{"formula": "Ge1 Sb4 Se7", "sg": "P-3m1, No. 164", "case": "under +3% shear between [1-100] and [0001]", "xc": "r2SCAN+rVV10", "mean nearest-neighbor separation [Å]": 2.797, "shortest Sb–X distance (X in the first shell) [Å]": 2.774, "first-shell Sb bond distance (max.) [Å]": 3.000}
{"formula": "CaCoNiGe2", "sg": "I-4m2", "case": "(100) surface, 5.9 Å film", "xc": "DFT-r2SCAN", "remark": "doubtful", "mean nearest-neighbor separation [Å]": 2.429, "separation of the film's two opposite outermost atomic planes [Å]": 4.287, "shortest nearest-neighbor distance [Å]": 2.242}